Simulation summary

We ran r2SCAN meta-GGA on the (114) surface of CrFe2Co4Pt9 [P4/mmm] (remark: on (114), with the saddle 0.09 eV below the gas) and found that its barrier to splitting gaseous H2O in r2SCAN is 0.00 eV.